Calculated properties

| Formula | Symmetry | System | Method | Surface energy [J/m2] |
|---|---|---|---|---|
| Fe5AlSi4 | P4/mmm | (111) slab, non-spin-polarized | r2SCAN | 2.53 |
| Mn2Rh3Sb | P-3m1 | (10-12) surface | r2SCAN | 1.63 |
| LaRhPdSn2 | P21/m | (102) surface | r2SCAN | 1.08 |
| LaAl2Ge2 | P-3m1 | (0001) slab, terminated by Al over Ge | r2SCAN | 0.83 |
| TiMo5 | C2/m | (201) slab | r2SCAN | 3.32 |
| Sc3InS | Pnma | (100) slab | r2SCAN+rVV10 | 1.36 |
| Mn2Fe5Al | R-3m | (01-15) slab | r2SCAN | 2.09 |
| rock salt YSb | - | (100) slab | r2SCAN | 0.60 |
| RuRh3 | R-3m | (0001) surface | PBEsol | 2.34 |
| BaRh5P2 | Immm | (001) slab | r2SCAN | 1.44 |
| CaIn | Pm-3m | (211) slab | r2SCAN | 0.74 |
| Be2ZrGeN4 | I-42m | (102) slab | r2SCAN | 1.74 |
| CoNiCu4 | R-3m | (11-20) surface, 3.8 Å film | PBEsol | 1.43 |
| CuAl4As3TeSe | Imm2 | (001) slab | r2SCAN | 0.35 |
| NaCu2AsSe4 | I-42m | (001) slab | r2SCAN | 0.31 |
| Sr7CdGa16Te16Se16 | P2 | (101) slab | r2SCAN | 0.21 |